DFT results

compound, symmetry, functional, "lowest zone-center optical phonon frequency (MLIP, imaginary shown as negative) [1/cm]", highest Γ-point phonon frequency without LO-TO splitting (machine-learning potential) [1/cm], lowest phonon frequency at cell-doubling wavevectors from a machine-learning potential (negative if imaginary) [1/cm], "MLIP minimum phonon frequency ω_min (negative if imaginary, otherwise 0) [1/cm]", highest phonon frequency from a machine-learned interatomic potential [1/cm]
Co2GeTe5, "P2/m, no. 10", "PET-MAD, harmonic, on a structure that the potential relaxed and DFT didn't", 34, 270, -15, -15, 270